Task: estimate the r2SCAN+rVV10 with HSE06 band edges result for a ruthenium(10-10) contact to single-layer MoSSe (Se side down) (remark: this method failed a lab check: a barrier's change between two contacts, against spectra).
Answer: electron barrier 0.933 eV and hole barrier 1.014 eV